LaRhS (P213)
functional: DFT-PBE
unit-cell volume (Z = 4): 252.0 Å³
volume per atom: 21.00 Å³

LiNaNbO₆Ta (R3, #146)
functional: MACE-MPA-0 (machine-learned potential)
unit-cell volume (hexagonal axes): 354.8 Å³
number of formula units Z: 3
volume per atom: 11.83 Å³

vacancy-ordered double perovskite rubidium hexachloropalladate (Fm3̄m, #225)
functional: HSEsol
unit-cell volume (36 atoms): 964.4 Å³

Cu₄NbRu (F4̄3m, #216)
functional: MS1
unit-cell volume: 298.2 Å³
number of atoms in the cell: 24

LiRh₂Zr (P4/mmm, #123)
functional: hybrid DFT (HSE06)
unit-cell volume (Z = 1): 59.11 Å³

Cu₂NiPt (C2/m, #12)
functional: SevenNet-0 (machine-learned potential)
unit-cell volume: 102.0 Å³
number of atoms in the cell: 8

ZrNbSb (Pnma)
functional: DFT (r2SCAN)
unit-cell volume (Z = 4): 251.5 Å³
volume per atom: 20.96 Å³

In₃NP₂ (P3m1, #156)
functional: DFT-PBEsol
unit-cell volume (Z = 1): 131.4 Å³